| Formula | Symmetry | Case | Method | Remark | Result |
|---|---|---|---|---|---|
| TiAuCl6 | P-1 | - | r2SCAN | doubtful: it includes the strain energy of another functional's geometry | E_f -1.20 eV/atom |
| SrRuFeO6 | P-31c | - | r2SCAN | - | density 4.795 g/cm^3; mean nearest-neighbor separation 1.933 Å; unit-cell edge length a 5.011 Å; cell length c 10.85 Å |
| Tl2BiAuBr6 | P1 | - | HSE06 | - | calculated min. direct gap 3.20 eV; calculated energy gap including spin-orbit interaction 2.64 eV; calculated direct gap Eg,dir with spin-orbit coupling included 2.92 eV |
| Bi2S6O21 | P-1 | - | r2SCAN | - | effective mass of electrons at an angle of 13° to the crystallographic b axis 1.2 m₀; electron mass 14° off the c-axis 4.3 m₀; electron effective mass m* parallel to the reciprocal axis a* 15 m₀ |
| NiCu2 | P-3m1 | (0001) surface, 6.1 Å film | PBEsol | - | electronic DOS in a window of about ±0.2 eV centered on the Fermi energy 0.699 states/eV per atom |
| Cs2K2Au2O | C2/m | - | r2SCAN | - | EFG tensor eigenvalue Vzz for Cs -13.1 ×10²¹ V/m²; quadrupole asymmetry parameter for cesium 0.96; absolute value of the nuclear quadrupole coupling constant of cesium 1.09 MHz; highest ν_NQR(Cs) 0.209 MHz; EFG tensor eigenvalue Vzz for K -5.38 ×10²¹ V/m²; quadrupole asymmetry parameter for potassium 0.04 |
| Sr2Pd4PtSb3 | P-4m2 | - | r2SCAN | - | average net Bader charge per Sr atom 1.44 e; average net Bader charge per Pd atom -0.56 e; average net Bader charge per Pt atom -0.70 e; average net Bader charge per Sb atom 0.02 e |
| La2CuGaSe5 | Cmc2_1 | fluorine-on-selenium substitution, Wyck. 4a, frac. coords. 0 0.31 0.34 | r²SCAN+rVV10 with HSE06 band edges | - | E_ZPL (hole capture, initial charge -1) 1.11 eV; Franck–Condon shift for hole capture at charge -1 0.62 eV; mean phonon energy Eph for capture of a hole by the -1 charge state 16 meV; Huang–Rhys factor S (lower bound, hole capture, q = -1) 39.8; classical barrier for nonradiative hole capture in charge state -1 0.10 eV; peak photon energy emitted if hole capture by the -1 charge state is radiative 0.49 eV |
| SrLu2O4 | Pnma | (100) surface, ending in half a plane of Sr over O, from the bulk band edges | r2SCAN | - | surface EA -0.74 eV |
| SrCrAsO6 | P312 | - | r²SCAN+U | without LO-TO splitting | ω_max(Γ) 725 cm-1 |
| Fe2OF2 | C2/c | - | r²SCAN+U | - | shear modulus G 26.1 GPa; E 72.7 GPa; Poisson's ratio ν 0.39; density 4.69 g/cm^3; bulk modulus B 107 GPa; elastic anisotropy (universal index) 0.62 |
| Pb3Zr2TiO9 | P3m1 | - | r2SCAN | - | E_hull 36 meV per atom; cohesive energy 5.98 eV/atom; density 7.92 g/cm^3; formation enthalpy with spin-orbit coupling -2.579 eV/atom |
| Ni3Sn4 | C2/m | - | LDA | - | min. optical phonon freq. at Γ (imag. as negative) 99.15 cm-1 |
| SbI3 | R-3 | - | r²SCAN+rVV10 | - | E_vac − E_CBM (monolayer) 3.86 eV; vertical distance between the top and bottom atoms of a layer 3.55 Å; relaxation strain of the exfoliated layer 0.3 %; interlayer spacing in the crystal 6.90 Å; closest interlayer contact distance 4.16 Å |
| KCaMoF6 | P-31c | - | r²SCAN+U | - | site-averaged Mo spin moment (incl. induced contributions) 3 μB |
| La2GaN3 | C2/c | Ga on N's site, site 4e at 0 0.99 0.25 | r²SCAN with HSE06 band edges | further charges may be stable | unpaired-electron count n_unp at a net charge of +4 0.00; unpaired-electron count n_unp at a net charge of +2 0.00; unpaired-electron count n_unp at a net charge of +1 1; unpaired-electron count n_unp at a net charge of 0 0.00; unpaired-electron count n_unp at a net charge of -1 1; unpaired-electron count n_unp at a net charge of -2 0.00 |